DFT results

| Formula | Symmetry | Functional | Result |
|---|---|---|---|
| Li2PuSbSe4 | P2/m | r2SCAN | separation of the two highest valence bands in the VBM spin channel 0.16 eV |
| Ruddlesden–Popper gadolinium titanium oxysulfide | - | r2SCAN | separation of the two highest valence bands in the VBM spin channel 0.00 eV |
| Ca2CrNbO6 | Fm-3m | r²SCAN+U | separation of the two highest valence bands in the VBM spin channel 0.33 eV |
| Na6CoBr6Cl2 | R-3m | r²SCAN+U+rVV10 | separation of the two highest valence bands in the VBM spin channel 0.08 eV |
| CaCd2NpO6 | R3 | r2SCAN | separation of the two highest valence bands in the VBM spin channel 0.53 eV; depth of the opposite-spin valence-band top below the VBM 0.50 eV |
| TlCaMoCl6 | P-31c | r²SCAN+U+rVV10 | separation of the two highest valence bands in the VBM spin channel 0.04 eV |
| TlCdVCl6 | C2/c | r²SCAN+U+rVV10 | separation of the two highest valence bands in the VBM spin channel 0.00 eV |
| Sr3OsN3 | P6_3/m | r2SCAN | separation of the two highest valence bands in the VBM spin channel 0.89 eV |
| TlFeBr4 | I4_1/amd | r²SCAN+U+rVV10 | separation of the two highest valence bands in the VBM spin channel 0.00 eV |
| MnAlGeO5 | Pnnm | r²SCAN+U | separation of the two highest valence bands in the VBM spin channel 0.22 eV |
| RbCr(SeO4)2 | P-3 | r2SCAN | separation of the two highest valence bands in the VBM spin channel 0.18 eV |
| Na2Ag3OsO6 | C2/m | r2SCAN | separation of the two highest valence bands in the VBM spin channel 0.60 eV |
| C6H3FeN2O5 | C2/c | r²SCAN+rVV10 | separation of the two highest valence bands in the VBM spin channel 0.00 eV |
| Pb2CeMnO6 | C2/m | r²SCAN+U | separation of the two highest valence bands in the VBM spin channel 0.34 eV |
| Tl2Sm2NpS6 | C2/m | r²SCAN+rVV10 | separation of the two highest valence bands in the VBM spin channel 0.02 eV |
| BaCu3O4 | Cmmm | r2SCAN | separation of the two highest valence bands in the VBM spin channel 0.67 eV |